Calculated properties

| crystal | symmetry | theory | computed direct gap E_g^dir [eV] |
|---|---|---|---|
| CdS2O7 | P21/c | DFT-r2SCAN | 5.07 |